DFT results

At the r2SCAN+rVV10 level, Ca2HfSnO6 (space group P21/c) (partner: Al(001)) shows a work of adhesion to Al(001) by r2SCAN+rVV10 of 1.79 J/m² and a wetting ratio with Al(001) by r2SCAN+rVV10 of 0.73.